Simulation summary

Compound	Symmetry	Functional	Result
rhombohedral CaCd2ZnSe4	R3m, no. 160	DFT-HSE06	volume per atom 29 Å3/atom
monoclinic CaZrCl6	C2/m, no. 12	r2SCAN+rVV10	shortest Zr–Cl distance 2.46 Å; shortest Ca–Cl distance 2.72 Å
tetragonal Ca2MgBiN	P4/mmm, no. 123	DFT-r2SCAN	ratio of absorption cross-section to particle volume for a small sphere suspended in water at wavelengths of 400 to 700 nm 5.3 μm²/μm³; ratio of absorption cross-section to particle volume for a small sphere suspended in water at wavelengths of 700 to 1350 nm 2.6 μm²/μm³
rhombohedral Zr2FeCo3	R-3m, no. 166	r2SCAN + spin-orbit coupling	orbital moment of Co for c-axis magnetisation 0.084 μ_B; orbital moment of Fe for a-axis magnetisation 0.046 μ_B; orbital moment of Co for a-axis magnetisation 0.081 μ_B
tetragonal Y5Au2Sb	I4/mcm, no. 140	DFT-r2SCAN	number of interstitial electrons per formula unit 0.27
monoclinic C3H3BrN2S3	P2_1/m, no. 11	r2SCAN+D3(BJ)	volume per atom 16 Å3/atom
tetragonal SrAu4Ga4	P4_2/nmc, no. 137	DFT-r2SCAN	partial DOS of Sr 4d states at EF per eV and Sr atom 0.43; partial DOS of Au 5d states at EF per eV and Au atom 0.090; partial DOS of Ga 4s states at EF per eV and Ga atom 0.089; partial DOS of Ga 4p states at EF per eV and Ga atom 0.42
monoclinic Na2Tl3PuO6	C2/m, no. 12	DFT-HSE06	calculated VBM–CBM gap 2.0 eV